Computed values

Task: estimate the r2SCAN+rVV10 result for monoclinic AuSBr$_7$ (Cm, monoclinic).
Answer: enthalpy of formation -0.07 eV/atom